Calculated properties

zinc-blende AlAs [F-43m], Al and As on each other's sites, charge: 0 / r2SCAN / energy required to interchange two atoms on nearby lattice sites 4.67 eV
Y7Au2Se2 [Imm2, No. 44] / r2SCAN / product of resistivity and electron mean free path along the least favourable axis 97.8 ×10⁻¹⁶ Ω m² / degree of transport spin polarisation 16 %
K(110) on SiC(110) (zinc blende structure) / r2SCAN+rVV10 / metal–substrate distance 2.26 Å
Rb2PbHg2Se4 [C2/m, No. 12] / r2SCAN+rVV10 / m*_h,b 0.59 m₀ / effective hole mass along the crystallographic c axis 0.88 m₀ / effective mass of holes normal to the (100) plane 22 m₀